Calculated properties

Formula  Symmetry  Method  Result
SnGe  F-43m  DFT-HSE06  unit cell volume 230.2 Å³; number of formula units Z 4; volume per atom 28.77 Å³
BN  P-6m2  rev-vdW-DF2  unit cell volume 35.36 Å³; number of formula units Z 2; volume per atom 8.840 Å³
Au2In2Sn  P3m1  DFT-PBEsol  unit cell volume 118.8 Å³; number of atoms in the cell 5
In4Au4BiSb3  P-43m  r2SCAN-L  unit cell volume 314.2 Å³; number of atoms in the cell 12
Y2Co15Ni2  C2/m  DFT-r2SCAN  unit cell volume (Z = 2) 477.3 Å³; volume per atom 12.56 Å³
Ca2LaTaO6  R-3  SevenNet-l3i5+D3(BJ) (machine-learned potential)  unit cell volume (hexagonal axes) 434.2 Å³; number of formula units Z 3; volume per atom 14.47 Å³
LuCrB4  Pbam  DFT-PBE  unit cell volume 225.6 Å³; number of formula units Z 4
Fr2NiI5  I4mm  r2SCAN+U+rVV10  unit cell volume (Z = 2) 728.5 Å³; volume per atom 45.53 Å³
Ge2Te3  R-3m  DFT-r2SCAN  unit cell volume (hexagonal axes, Z = 3) 423.9 Å³
Ba2YGaTe5  Cmc21  revTPSS  unit cell volume 1277 Å³; number of formula units Z 4
Co(O2)F2  P2/c  r2SCAN+U+rVV10  unit cell volume 135.9 Å³; number of atoms in the cell 10
ScAsO3  R3m  r2SCAN+D4  unit cell volume (hexagonal axes) 215.5 Å³; number of formula units Z 3; volume per atom 14.37 Å³
BaMg2Ga2N4  P4/m  r2SCAN+rVV10  unit cell volume (Z = 2) 238.5 Å³
FePtNi2  R-3m  DFT-PBEsol  unit cell volume (hexagonal axes, 12 atoms) 145.1 Å³
TmRh6P4  P-6  DFT-r2SCAN  unit cell volume (11 atoms) 156.5 Å³; volume per atom 14.23 Å³
V  Im-3m  BLYP  unit cell volume (2 atoms) 27.68 Å³